Calculated properties

[r²SCAN's bands fitted to HSE06's (with spin-orbit coupling)] CaPo (space group Fm-3m): band gap of the bands used, in HSE06 with spin-orbit coupling = 1.26 eV
[r²SCAN's bands fitted to HSE06's (with spin-orbit coupling)] Ba2ZnN2 (space group I4/mmm, No. 139), temperature: 600, bands: hse06, carriers: electrons, doping: 19: band gap of the bands used, in HSE06 with spin-orbit coupling = 1.21 eV